Computed values

Formula; Space group; System; Method; Remark; Result
wurtz-stannite Li₂CdSiS₄; -; electrons in the conduction band; r2SCAN+SOC; -; "maximum power factor divided by relaxation time at 300 K with a Seebeck coefficient magnitude of at least 100 μV/K 2.5 ×10¹⁰ W/(m K² s); maximum power factor divided by relaxation time at 600 K with a Seebeck coefficient magnitude of at least 100 μV/K 7.2 ×10¹⁰ W/(m K² s); maximum power factor divided by relaxation time at 900 K with a Seebeck coefficient magnitude of at least 100 μV/K 34 ×10¹⁰ W/(m K² s)"
SrCaMgF₆ (strontium calcium magnesium fluoride); P3̄1c; hole-type charge carriers; r2SCAN+SOC; The holes are so heavy that they may hop rather than move in bands, which the calculation assumes; peak thermoelectric power factor per relaxation time at 300 K 11 ×10¹⁰ W/(m K² s)
Li₄SrP₂ (lithium strontium phosphide); R3̄m; hole-type charge carriers; r2SCAN+SOC; -; "peak thermoelectric power factor per relaxation time at 300 K 8.8 ×10¹⁰ W/(m K² s); peak thermoelectric power factor per relaxation time at 600 K 22 ×10¹⁰ W/(m K² s); peak thermoelectric power factor per relaxation time at 900 K 38 ×10¹⁰ W/(m K² s)"
SrAg₆F₈ (strontium silver fluoride); R3̄; electrons in the conduction band; HSE06+SOC; -; "peak thermoelectric power factor per relaxation time at 300 K 3.3 ×10¹⁰ W/(m K² s); peak thermoelectric power factor per relaxation time at 600 K 9.0 ×10¹⁰ W/(m K² s); peak thermoelectric power factor per relaxation time at 900 K 16 ×10¹⁰ W/(m K² s)"
BeZnSn₂As₄ (beryllium zinc tin arsenide); I4̄2m; electrons in the conduction band; HSE06+SOC; -; "maximum power factor divided by relaxation time at 300 K with a Seebeck coefficient magnitude of at least 100 μV/K 3.4 ×10¹⁰ W/(m K² s); maximum power factor divided by relaxation time at 600 K with a Seebeck coefficient magnitude of at least 100 μV/K 13 ×10¹⁰ W/(m K² s); maximum power factor divided by relaxation time at 900 K with a Seebeck coefficient magnitude of at least 100 μV/K 31 ×10¹⁰ W/(m K² s)"
Ca₂Pd₃O₈ (calcium palladium oxide); R3̄m; electrons in the conduction band; r2SCAN+SOC; The undoped crystal's own electrons and holes change the coefficient by 10 μV/K or more up to 10¹⁸ per cm³ at 900 K, and the second set's often at heavier doping and lower temperature too. Those values hang on the gap, and on giving electrons and holes the same relaxation time. r2SCAN usually makes a gap too narrow. HSE06 gives these bands a gap of 2.78 eV; "peak thermoelectric power factor per relaxation time at 300 K 24 ×10¹⁰ W/(m K² s); peak thermoelectric power factor per relaxation time at 600 K 34 ×10¹⁰ W/(m K² s); peak thermoelectric power factor per relaxation time at 900 K 37 ×10¹⁰ W/(m K² s)"
3C-SiC; F-43m; holes; r2SCAN+SOC; -; "peak thermoelectric power factor per relaxation time at 300 K 31 ×10¹⁰ W/(m K² s); peak thermoelectric power factor per relaxation time at 600 K 75 ×10¹⁰ W/(m K² s); peak thermoelectric power factor per relaxation time at 900 K 120 ×10¹⁰ W/(m K² s)"
potassium calcium carbonate fluoride; P6̄m2; hole-type charge carriers; HSE06+SOC; -; "peak thermoelectric power factor per relaxation time at 300 K 13 ×10¹⁰ W/(m K² s); peak thermoelectric power factor per relaxation time at 600 K 24 ×10¹⁰ W/(m K² s); peak thermoelectric power factor per relaxation time at 900 K 32 ×10¹⁰ W/(m K² s)"
Na₂SrP₄O₁₂; P4/nbm; hole-type charge carriers; r2SCAN+SOC; -; "peak thermoelectric power factor per relaxation time at 300 K 4.3 ×10¹⁰ W/(m K² s); peak thermoelectric power factor per relaxation time at 600 K 6.4 ×10¹⁰ W/(m K² s); peak thermoelectric power factor per relaxation time at 900 K 7.8 ×10¹⁰ W/(m K² s)"
BaCuAs (barium copper arsenide); P6₃/mmc; electrons in the conduction band; HSE06+SOC; -; "peak thermoelectric power factor per relaxation time at 300 K 7.8 ×10¹⁰ W/(m K² s); peak thermoelectric power factor per relaxation time at 600 K 20 ×10¹⁰ W/(m K² s); peak thermoelectric power factor per relaxation time at 900 K 44 ×10¹⁰ W/(m K² s)"
Y₂CF₂; P3̄m1; hole-type charge carriers; r2SCAN+SOC; The undoped crystal's own electrons and holes change the coefficient by 10 μV/K or more up to 10¹⁸ per cm³ at 900 K, and the second set's often at heavier doping and lower temperature too. Those values hang on the gap, and on giving electrons and holes the same relaxation time. r2SCAN usually makes a gap too narrow. HSE06 gives these bands a gap of 1.94 eV; "peak thermoelectric power factor per relaxation time at 300 K 23 ×10¹⁰ W/(m K² s); peak thermoelectric power factor per relaxation time at 600 K 53 ×10¹⁰ W/(m K² s); peak thermoelectric power factor per relaxation time at 900 K 65 ×10¹⁰ W/(m K² s)"
MgAlON; Pca21; electrons; HSE06+SOC; -; "peak thermoelectric power factor per relaxation time at 300 K 2.4 ×10¹⁰ W/(m K² s); peak thermoelectric power factor per relaxation time at 600 K 6.6 ×10¹⁰ W/(m K² s); peak thermoelectric power factor per relaxation time at 900 K 12 ×10¹⁰ W/(m K² s)"
tetragonal spinel zinc germanate; -; electrons in the conduction band; HSE06+SOC; -; "peak thermoelectric power factor per relaxation time at 600 K 6.1 ×10¹⁰ W/(m K² s); peak thermoelectric power factor per relaxation time at 900 K 11 ×10¹⁰ W/(m K² s)"
Al₅Sb₃Te₃; Pmm2; hole-type charge carriers; r2SCAN+SOC; The undoped crystal's own electrons and holes change the coefficient by 10 μV/K or more up to 10¹⁸ per cm³ at 900 K, and the second set's often at heavier doping and lower temperature too. Those values hang on the gap, and on giving electrons and holes the same relaxation time. r2SCAN usually makes a gap too narrow. HSE06 gives these bands a gap of 1.43 eV; "peak thermoelectric power factor per relaxation time at 300 K 5.7 ×10¹⁰ W/(m K² s); peak thermoelectric power factor per relaxation time at 600 K 11 ×10¹⁰ W/(m K² s); peak thermoelectric power factor per relaxation time at 900 K 16 ×10¹⁰ W/(m K² s)"
Ba₃W₂O₉ (barium tungsten oxide); R3̄m; hole-type charge carriers; HSE06+SOC; -; "peak thermoelectric power factor per relaxation time at 300 K 22 ×10¹⁰ W/(m K² s); peak thermoelectric power factor per relaxation time at 600 K 32 ×10¹⁰ W/(m K² s); peak thermoelectric power factor per relaxation time at 900 K 36 ×10¹⁰ W/(m K² s)"
KZn(BH₄)Cl₂; P2₁/m; hole-type charge carriers; r2SCAN+SOC; The holes are so heavy that they may hop rather than move in bands, which the calculation assumes; "peak thermoelectric power factor per relaxation time at 300 K 9.2 ×10¹⁰ W/(m K² s); peak thermoelectric power factor per relaxation time at 600 K 12 ×10¹⁰ W/(m K² s); peak thermoelectric power factor per relaxation time at 900 K 13 ×10¹⁰ W/(m K² s)"
Rb2PbCr2O8; R-3m; electrons; r2SCAN+SOC; -; "peak thermoelectric power factor per relaxation time at 300 K 7.7 ×10¹⁰ W/(m K² s); peak thermoelectric power factor per relaxation time at 600 K 14 ×10¹⁰ W/(m K² s); peak thermoelectric power factor per relaxation time at 900 K 21 ×10¹⁰ W/(m K² s)"
La₆BO₆N₃; Cmcm; hole-type charge carriers; r2SCAN+SOC; The undoped crystal's own electrons and holes change the coefficient by 10 μV/K or more up to 10¹⁸ per cm³ at 900 K, and the second set's often at heavier doping and lower temperature too. Those values hang on the gap, and on giving electrons and holes the same relaxation time. r2SCAN usually makes a gap too narrow. HSE06 gives these bands a gap of 2.02 eV; "peak thermoelectric power factor per relaxation time at 300 K 8.8 ×10¹⁰ W/(m K² s); peak thermoelectric power factor per relaxation time at 600 K 12 ×10¹⁰ W/(m K² s); peak thermoelectric power factor per relaxation time at 900 K 13 ×10¹⁰ W/(m K² s)"
BaLaCuO₃ (barium lanthanum copper oxide); Cmcm; electrons in the conduction band; r2SCAN+SOC; -; "peak thermoelectric power factor per relaxation time at 300 K 9.6 ×10¹⁰ W/(m K² s); peak thermoelectric power factor per relaxation time at 600 K 18 ×10¹⁰ W/(m K² s); peak thermoelectric power factor per relaxation time at 900 K 26 ×10¹⁰ W/(m K² s)"
ZnGa₄As₄S; R3m; electrons in the conduction band; r2SCAN+SOC; -; "maximum power factor divided by relaxation time at 300 K with a Seebeck coefficient magnitude of at least 100 μV/K 1.0 ×10¹⁰ W/(m K² s); maximum power factor divided by relaxation time at 600 K with a Seebeck coefficient magnitude of at least 100 μV/K 22 ×10¹⁰ W/(m K² s)"
Ba₄Zr₃TiO₁₂ (barium zirconium titanium oxide); I4mm; hole-type charge carriers; r2SCAN+SOC; -; "peak thermoelectric power factor per relaxation time at 300 K 30 ×10¹⁰ W/(m K² s); peak thermoelectric power factor per relaxation time at 600 K 52 ×10¹⁰ W/(m K² s); peak thermoelectric power factor per relaxation time at 900 K 58 ×10¹⁰ W/(m K² s)"
Dion–Jacobson layered perovskite rubidium calcium tantalate; -; electrons in the conduction band; HSE06+SOC; -; "maximum power factor divided by relaxation time at 600 K with a Seebeck coefficient magnitude of at least 100 μV/K 7.8 ×10¹⁰ W/(m K² s); maximum power factor divided by relaxation time at 900 K with a Seebeck coefficient magnitude of at least 100 μV/K 13 ×10¹⁰ W/(m K² s)"
chalcopyrite InGaP2; I-42d; holes; HSE06+SOC; -; "peak thermoelectric power factor per relaxation time at 300 K 13 ×10¹⁰ W/(m K² s); peak thermoelectric power factor per relaxation time at 600 K 41 ×10¹⁰ W/(m K² s); peak thermoelectric power factor per relaxation time at 900 K 74 ×10¹⁰ W/(m K² s)"
NaTaN₂ (sodium tantalum nitride); R3̄m; electrons in the conduction band; HSE06+SOC; -; "peak thermoelectric power factor per relaxation time at 300 K 15 ×10¹⁰ W/(m K² s); peak thermoelectric power factor per relaxation time at 600 K 44 ×10¹⁰ W/(m K² s); peak thermoelectric power factor per relaxation time at 900 K 82 ×10¹⁰ W/(m K² s)"
BaAl4S7; Pmn21; electrons; HSE06+SOC; -; "peak thermoelectric power factor per relaxation time at 300 K 9.6 ×10¹⁰ W/(m K² s); peak thermoelectric power factor per relaxation time at 600 K 26 ×10¹⁰ W/(m K² s); peak thermoelectric power factor per relaxation time at 900 K 41 ×10¹⁰ W/(m K² s)"
RhSi; P21/c; holes; r2SCAN+SOC; The undoped crystal's own electrons and holes change the coefficient by 10 μV/K or more up to 10²⁰ per cm³ at 300 K, up to 10²¹ at 600 K and up to 10²¹ at 900 K, and the second set's often at heavier doping and lower temperature too. Those values, of which some even have their sign reversed, hang on the overlap, and on giving electrons and holes the same relaxation time. HSE06 gives these bands no gap; "peak thermoelectric power factor per relaxation time at 300 K 1.7 ×10¹⁰ W/(m K² s); peak thermoelectric power factor per relaxation time at 600 K 4.6 ×10¹⁰ W/(m K² s); peak thermoelectric power factor per relaxation time at 900 K 6.6 ×10¹⁰ W/(m K² s)"
InSbSe4; P2/m; holes; r2SCAN+SOC; The undoped crystal's own electrons and holes change the coefficient by 10 μV/K or more up to 10²⁰ per cm³ at 300 K, up to 10²¹ at 600 K and up to 10²¹ at 900 K, and the second set's often at heavier doping and lower temperature too. Those values, of which some even have their sign reversed, hang on the overlap, and on giving electrons and holes the same relaxation time. r2SCAN can close a real gap. HSE06 gives these bands a gap of 0.11 eV; "peak thermoelectric power factor per relaxation time at 300 K 6.4 ×10¹⁰ W/(m K² s); peak thermoelectric power factor per relaxation time at 600 K 14 ×10¹⁰ W/(m K² s); peak thermoelectric power factor per relaxation time at 900 K 16 ×10¹⁰ W/(m K² s)"
LuAP; Imma; electrons in the conduction band; HSE06+SOC; -; "peak thermoelectric power factor per relaxation time at 300 K 3.4 ×10¹⁰ W/(m K² s); peak thermoelectric power factor per relaxation time at 600 K 9.6 ×10¹⁰ W/(m K² s); peak thermoelectric power factor per relaxation time at 900 K 17 ×10¹⁰ W/(m K² s)"
lanthanum lutetium oxide; R3̄c; hole-type charge carriers; r2SCAN+SOC; -; "peak thermoelectric power factor per relaxation time at 300 K 16 ×10¹⁰ W/(m K² s); peak thermoelectric power factor per relaxation time at 600 K 29 ×10¹⁰ W/(m K² s); peak thermoelectric power factor per relaxation time at 900 K 34 ×10¹⁰ W/(m K² s)"
CaGaN; P4/nmm; electrons; HSE06+SOC; -; "peak thermoelectric power factor per relaxation time at 300 K 0.81 ×10¹⁰ W/(m K² s); peak thermoelectric power factor per relaxation time at 600 K 2.6 ×10¹⁰ W/(m K² s); peak thermoelectric power factor per relaxation time at 900 K 6.0 ×10¹⁰ W/(m K² s)"
BaAgScSe₂S; Cmcm; electrons in the conduction band; r2SCAN+SOC; -; "peak thermoelectric power factor per relaxation time at 300 K 5.3 ×10¹⁰ W/(m K² s); peak thermoelectric power factor per relaxation time at 600 K 17 ×10¹⁰ W/(m K² s); peak thermoelectric power factor per relaxation time at 900 K 27 ×10¹⁰ W/(m K² s)"
BaSrBi2O6; P21; electrons; HSE06+SOC; -; "peak thermoelectric power factor per relaxation time at 300 K 5.7 ×10¹⁰ W/(m K² s); peak thermoelectric power factor per relaxation time at 600 K 20 ×10¹⁰ W/(m K² s); peak thermoelectric power factor per relaxation time at 900 K 39 ×10¹⁰ W/(m K² s)"